{"compound": "paramontroseite vanadium dioxide", "method": "r2SCAN meta-GGA", "largest atomic magnetic moment [μB]": 0.85, "μ_0M_s [T]": 0.37, "magnitude of the spin polarisation P at the Fermi energy [%]": 100, "E(lowest non-FM order) − E(FM) [meV per magnetic atom]": 14}
{"compound": "N3 O9 Yb1", "space_group": "P2₁/c", "method": "r2SCAN meta-GGA", "remark": "the magnetic order is undecided", "largest atomic magnetic moment [μB]": 0.88, "μ_0M_s [T]": 0.00, "E(lowest non-FM order) − E(FM) [meV per magnetic atom]": -1}
{"compound": "Cr1 Pt8 W3", "space_group": "Fmmm", "method": "r2SCAN meta-GGA", "largest atomic magnetic moment [μB]": 2.89, "μ_0M_s [T]": 0.00, "magnitude of the spin polarisation P at the Fermi energy [%]": 0.00, "E(lowest non-FM order) − E(FM) [meV per magnetic atom]": -95}
{"compound": "Ba2 O4 V1", "space_group": "P2₁/c", "method": "r2SCAN+U", "remark": "the magnetic order is undecided", "largest atomic magnetic moment [μB]": 0.69, "μ_0M_s [T]": 0.10, "E(lowest non-FM order) − E(FM) [meV per magnetic atom]": 0.0}